Simulation summary

formula; space group; method; remark; magnetic moment per formula unit [μB]
EuZn2Si2; Fmmm; BLYP+U+SOC; another spin order may be lower; 6.96
rhombohedral Cd2In2Se5; R3m, rhombohedral; r²SCAN+rVV10; -; 0.00